Simulation summary

HSE predicts that C14 zirconium dialuminide (P6₃/mmc) has a unit cell volume (12 atoms) of 210.5 Å³ and a volume per atom of 17.54 Å³. GGA-PBEsol predicts that wurtzite SiGe (P63mc) has a unit cell volume of 85.67 Å³, a number of formula units Z of 2 and a volume per atom of 21.42 Å³. GGA-PBE predicts that tin antimonide (I4mm) has a conventional cell volume of 124.3 Å³ and a number of formula units Z of 2. MACE-MPA-0+D3(BJ) (machine-learned potential) gives Cu₂InScO₄ (P2/m) a cell volume of 107.5 Å³ and a number of atoms in the cell of 8. r²SCAN gives LiCeNi₄As₄ (Pmma) a unit cell volume (20 atoms) of 318.6 Å³. r²SCAN gives germanium carbide (P4₂/mnm) a conventional cell volume of 100.2 Å³ and a number of formula units Z of 4. r²SCAN gives chalcopyrite lithium gallium telluride (I-42d) a volume of the unit cell (16 atoms) of 480.6 Å³. r²SCAN predicts that CsRbH₂Te₂ (Pm) has a unit cell volume of 227.4 Å³, a number of formula units Z of 1 and a volume per atom of 37.90 Å³. PET-MAD-S 1.6 (machine-learned potential) predicts that FrK₃Cl₄ (Cmmm) has a unit cell volume of 562.4 Å³, a number of formula units Z of 2 and a volume per atom of 35.15 Å³. r2SCAN+rVV10 predicts that AgBi₃Se₅ (C2/m) has a unit cell volume (36 atoms) of 985.7 Å³. r²SCAN gives Li4Ba2Fe2Al2As5P (Pmm2) a cell volume of 322.7 Å³ and a number of formula units Z of 1. r²SCAN predicts that Ba₄PtP (P2/m) has a volume of the conventional unit cell of 292.7 Å³ and a number of formula units Z of 1. CHGNet 0.3.0 (machine-learned potential) predicts that CeCoSi (P4/nmm) has a cell volume V (6 atoms) of 108.7 Å³. HSE gives PbGa₂O₅ (C2/c) a volume of the conventional unit cell of 362.6 Å³ and a number of atoms in the cell of 32. HSE gives cristobalite-like germanium diselenide (I-42d) a unit cell volume of 342.7 Å³ and a number of formula units Z of 4. r²SCAN predicts that CsTlWO₄ (P-1) has a unit cell volume (14 atoms) of 284.1 Å³ and a volume per atom of 20.29 Å³.